Formula & Symmetry & System & Functional & Remark & Result \\
\hline
Ti2Ga3 & Fdd2 & - & r2SCAN & - & field gradient Vzz (Ti) -1.44 ×10²¹ V/m²; field gradient's asymmetry (Ti) 0.66; quadrupole coupling size (Ti) 8.63 MHz; highest NQR line (Ti) 1.76 MHz \\
ZrSnPtSe6 & Cm & - & optPBE-vdW & - & formation energy -0.67 eV per atom \\
TaNi4Ir & F-43m & - & r2SCAN & - & volume 12.0 Å³ per atom \\
Mn2CoPd & P4/mmm & - & r2SCAN & - & reflectance (450 nm) 47 %; reflectance (550 nm) 44 %; reflectance (633 nm) 48 %; reflectance (650 nm) 49 % \\
ZrGeMoO6 & P42nm & - & r2SCAN+U & - & electrons per atom (filled shells, Mo 4d) 3.7; band centre from the valence band top (filled shells, Mo 4d) -3.72 eV; electrons per atom (filled shells, O 2p) 4.9; band centre from the valence band top (filled shells, O 2p) -3.73 eV \\
Cu2BeSiS4 & I-42m & missing Si atom (V_Si) & r2SCAN with HSE06 band edges & further charges may be stable & transition level above valence band (0/-1) 0.89 eV; transition level below conduction band (0/-1) 1.82 eV; transition level above valence band (-1/-2) 1.39 eV; transition level below conduction band (-1/-2) 1.32 eV; transition level above valence band (-2/-3) 1.86 eV; transition level below conduction band (-2/-3) 0.85 eV \\
Er3Al5O12 & Ia-3d & - & LDA & - & formation energy -3.68 eV per atom \\
amorphous Te-Cu-As-Se (30 at.% Cu, 10 at.% As and 6 at.% Se, balance Te) & - & - & r2SCAN+rVV10 & a learned potential made the glass; its conductivities tend to be high & Cahill-Pohl minimum thermal conductivity at 300 K 0.36 W/(m K); Cahill-Pohl minimum thermal conductivity at high temperature 0.37 W/(m K); longitudinal speed of sound 2.80 km/s; transverse speed of sound 1.50 km/s \\
CaZrGe2O7 & C2 & - & r2SCAN & - & mean electron effective mass 0.50 electron masses \\
InGaZnO4 & P2/m & Li-F pair (Li_Zn–F_i), alloy with ordered site occupancy & PBE0 & Li_Zn–F_i(0) can rearrange into a lower defect; Li_Zn–F_i can rearrange into a lower defect; F_i can rearrange into a lower defect & binding energy (positive if they attract) (Li_Zn(0) + F_i(0) → Li_Zn–F_i(0)) 0.64 eV \\
Ga2NSb & Pmc21 & under 8 GPa & r2SCAN & - & lowest optical phonon at the zone centre (negative if imaginary) 24.51 cm⁻¹ \\
AgAl5Se8 & C2 & - & r2SCAN & - & shear modulus 22.4 GPa; Young's modulus 57.0 GPa; Poisson ratio 0.27; density 4.17 g/cm³; hydrostatic bulk modulus 41.4 GPa; universal anisotropy index 0.85 \\
MgZn3Se4 & P-43m & - & r2SCAN & - & distance to the next valence band 0.00 eV \\
MgAl2Te4 & P-42m & - & r2SCAN+rVV10 & - & bulk modulus 35 GPa \\
Cs3KHf2O6 & P63/mcm & - & r2SCAN & - & shear modulus 30 GPa; Young's modulus 81 GPa \\
CsZn2PuBr8 & R-3 & - & r2SCAN+rVV10 shifted to the HSE06 gap & - & onset of direct absorption at 1 per μm 4.01 eV; calculated onset above band gap 0.82 eV; onset of direct absorption at 10 per μm 5.75 eV; direct absorption at 589 nm 0.00 per μm; efficiency of an ideal solar cell 0.5 μm thick by direct absorption 0.4 % \\
SrPtGa2Si & Imm2 & - & r2SCAN & - & calculated band gap with spin-orbit coupling 0.00 eV \\
MgCd3Te4 & Amm2 & Te vacancy, site 2b at 0.5 0 0.62 & r2SCAN+rVV10 with HSE06 band edges & further charges may be stable & transition level above valence band (+2/0) 0.92 eV; transition level below conduction band (+2/0) 1.00 eV \\
Sr2Mg4Ag3Zn & P-4m2 & - & r2SCAN & - & reflectance (450 nm) 79 %; reflectance (550 nm) 83 %; reflectance (633 nm) 84 %; reflectance (650 nm) 84 % \\
I4/m Ti5Se4(110) on P63/mmc InSe(0001) & - & - & r2SCAN+rVV10 & this method failed a lab check: work of separation & work of separation 0.36 J/m² \\
K2Si4O9 & P63/m & 600 K & r2SCAN & - & lattice thermal conductivity 2.8 W/(m K); isotopically pure lattice thermal conductivity 2.8 W/(m K); lattice thermal conductivity in 100 nm grains 2.6 W/(m K); lattice thermal diffusivity 0.93 mm²/s; isochoric heat capacity 2.98 MJ/(m³ K); heat capacity weighted anharmonic linewidth percent of frequency 4.0 \\
LiH3As2O7 & C2/m & valence-band holes & r2SCAN + spin-orbit coupling & The holes are so heavy that they may hop rather than move in bands, which the calculation assumes & Seebeck coefficient at 900 K (doping 1e+18 per cm³) 906 μV/K; Seebeck coefficient at 900 K (doping 1e+19 per cm³) 708 μV/K; Seebeck coefficient at 900 K (doping 1e+20 per cm³) 510 μV/K; Seebeck coefficient at 900 K (doping 1e+21 per cm³) 312 μV/K \\
TlCdBr3 & Pnma & - & r2SCAN+rVV10 & - & bulk modulus 27 GPa \\
CaPd4In2 & - & (100) slab, thickness: approx. 8 Å, indexing: ordered cell & HSE06 & - & calculated band gap 0.00 eV \\